Simulation summary

When Ni1 O2 V1 Zr6 (Amm2, no. 38) is calculated with PBEsol+DMFT, the electronic specific heat coefficient Cel/T is 37.74 mJ/(mol K²).
We ran r2SCAN on Ba1 Ca4 Sr2 (P3m1, no. 156) and found that its energy above the convex hull is 21 meV/atom, its cohesive energy Ec is 1.98 eV/atom, its Fermi-level density of states is 0.64 per eV per atom, its band-structure Sommerfeld coefficient γ_band is 10.57 mJ/(mol K²) and its mass density is 2.24 g/cm³.
When amorphous Al2O3-Y2O3-ZrO2-La2O3 (molar ratio 54.9:13.3:23:8.8) is calculated with r2SCAN+rVV10 (remark: a learned potential made the glass), the vibrational entropy at 300 K is 2.02 k_B per atom and the zero-point energy is 79.1 meV/atom.
When the Fe6 Ge4 Zr1 (0001) surface (R-3m, no. 166) (film 6.6 angstroms in thickness) is calculated with PBEsol+DMFT (remark: not the ground state), the electronic specific heat coefficient Cel/T is 357.1 mJ/(mol K²).
We ran r2SCAN on Ba2 Pt2 Zn1 (Immm, no. 71) and found that its energy above the convex hull is 62 meV/atom, its cohesive energy Ec is 4.12 eV/atom, its Fermi-level density of states is 0.59 per eV per atom, its band-structure Sommerfeld coefficient γ_band is 7.00 mJ/(mol K²), its mass density is 9.32 g/cm³ and its ΔEf with SOC is -0.706 eV/atom.
When Mn2 Nb1 V1 (Fm-3m, no. 225) is calculated with r2SCAN, the energy above the convex hull is 79 meV/atom, the cohesive energy Ec is 4.44 eV/atom, the Fermi-level density of states is 0.61 per eV per atom, the band-structure Sommerfeld coefficient γ_band is 5.76 mJ/(mol K²) and the mass density is 7.37 g/cm³.
When Pt7Ag5 (Pmm2) is calculated with r2SCAN, the energy above the convex hull is 38 meV/atom, the cohesive energy Ec is 4.54 eV/atom, the Fermi-level density of states is 0.71 per eV per atom, the band-structure Sommerfeld coefficient γ_band is 20.0 mJ/(mol K²), the mass density is 16.53 g/cm³ and the ΔEf with SOC is -0.020 eV/atom.
We ran r2SCAN+U on O6 Ti2 W1 (C2/m, no. 12) and found that its constant-volume heat capacity (Cv, 50 K) is 18.0 J/(mol K), its constant-volume heat capacity (Cv, 100 K) is 55.8 J/(mol K), its constant-volume heat capacity (Cv, 200 K) is 128.7 J/(mol K), its constant-volume heat capacity (Cv, 298 K) is 168.3 J/(mol K), its constant-volume heat capacity (Cv, 600 K) is 207.0 J/(mol K) and its constant-volume heat capacity (Cv, 1000 K) is 217.8 J/(mol K).
When Se8 V1 W3 (Pmm2, no. 25) is calculated with PBEsol+DMFT, the electronic specific heat coefficient Cel/T is 9.04 mJ/(mol K²).
We ran r2SCAN+rVV10 on amorphous Te82Si12Se6 (remark: a learned potential made the glass) and found that its vibrational entropy at 300 K is 5.75 k_B per atom and its zero-point energy is 21.9 meV/atom.
We ran a learned potential, harmonic, at constant volume, without any electrons' part, on a structure that the potential relaxed and DFT didn't on O13 Si4 Ta2 (P321, no. 150) and found that its harmonic heat capacity at 298 K by a learned potential is 302 J/(mol K).
When CsCl-type TiNi is calculated with r2SCAN, the energy above the convex hull is 71 meV/atom, the cohesive energy Ec is 5.00 eV/atom, the Fermi-level density of states is 1.23 per eV per atom, the band-structure Sommerfeld coefficient γ_band is 5.80 mJ/(mol K²) and the mass density is 6.63 g/cm³. In experiments on it, the density is 6.45 g/cm³ (austenite).